Computed values

Q: What does r2SCAN with HSE06 band edges give for an As dopant on a Si site in beta-Si$_{3}$N$_{4}$ (at the chemical potential limit most favorable to the defect) (remark: further charges may be stable)?
A: The defect formation energy ΔH$_{D}$,q (q = +1, E$_{F}$ = E$_{V}$) is 1.22 eV, the defect formation energy ΔH$_{D}$,q (q = 0, E$_{F}$ = E$_{V}$) is 4.78 eV, the defect formation energy ΔH$_{D}$,q (q = -1, E$_{F}$ = E$_{V}$) is 7.42 eV, the defect formation energy ΔH$_{D}$,q (q = -2, E$_{F}$ = E$_{V}$) is 12.43 eV and the defect formation energy ΔH$_{D}$,q (q = -3, E$_{F}$ = E$_{V}$) is 17.32 eV.

Q: What does r2SCAN+rVV10 with HSE06 band edges give for the S self-interstitial in rhombohedral PtS$_{2}$ in R$\bar{3}$m (at the chemical potential limit most favorable to the defect) (remark: further charges may be stable)?
A: The defect formation energy ΔH$_{D}$,q (q = 0, E$_{F}$ = E$_{V}$) is 1.23 eV.

Q: What does r2SCAN with HSE06 band edges give for a Mg-on-Zn antisite defect in orthorhombic ordered Mg$_{0.5}$Zn$_{0.5}$O in Pmc2$_{1}$ (at the chemical potential limit most favorable to the defect)?
A: The defect formation energy ΔH$_{D}$,q (q = 0, E$_{F}$ = E$_{V}$) is 0.15 eV.

Task: estimate the r2SCAN+rVV10 with HSE06 band edges result for a K dopant on a Ba site in tetragonal Ba$_{2}$GeSb$_{4}$S$_{10}$ in P4$_{2}$/mbc (at the chemical potential limit most favorable to the defect).
Answer: defect formation energy ΔH$_{D}$,q (q = +1, E$_{F}$ = E$_{V}$) 0.49 eV and defect formation energy ΔH$_{D}$,q (q = -1, E$_{F}$ = E$_{V}$) 0.92 eV

Task: estimate the r2SCAN+rVV10 with HSE06 band edges result for a F dopant on a S site in monoclinic ordered SiSe$_{0.5}$S$_{1.5}$ in Cm (2a position (0.12, 0, 0.91), optimal growth conditions for forming this defect).
Answer: defect formation energy ΔH$_{D}$,q (q = +1, E$_{F}$ = E$_{V}$) 0.44 eV, defect formation energy ΔH$_{D}$,q (q = 0, E$_{F}$ = E$_{V}$) 1.77 eV and defect formation energy ΔH$_{D}$,q (q = -1, E$_{F}$ = E$_{V}$) 4.13 eV

Task: estimate the r2SCAN+rVV10 with HSE06 band edges result for F substituting for Te (F<sub>Te</sub>) in MgCu<sub>2</sub>SiTe<sub>3</sub>S in Cm (4b position, fractional coordinates 0.13, 0.24, 0.74, optimal growth conditions for forming the defect).
Answer: defect formation energy ΔH$_{D}$,q (q = +1, E$_{F}$ = E$_{V}$) 1.57 eV and defect formation energy ΔH$_{D}$,q (q = -1, E$_{F}$ = E$_{V}$) 3.31 eV

Task: estimate the r2SCAN with HSE06 band edges result for a Si dopant on an Al site in 4H-AlN (2a position (0, 0, 0), optimal growth conditions for forming this defect) (remark: further charges may be stable).
Answer: defect formation energy ΔH$_{D}$,q (q = +1, E$_{F}$ = E$_{V}$) -3.17 eV

Task: estimate the r2SCAN with HSE06 band edges result for a N dopant on an O site in brannerite-type ZnV$_{2}$O$_{6}$ in C2/m (4i site, fractional coordinates 0.35, 0, 0.89, growth regime where this defect forms most readily).
Answer: defect formation energy ΔH$_{D}$,q (q = +3, E$_{F}$ = E$_{V}$) -0.89 eV, defect formation energy ΔH$_{D}$,q (q = +2, E$_{F}$ = E$_{V}$) 0.68 eV, defect formation energy ΔH$_{D}$,q (q = 0, E$_{F}$ = E$_{V}$) 4.27 eV and defect formation energy ΔH$_{D}$,q (q = -1, E$_{F}$ = E$_{V}$) 6.03 eV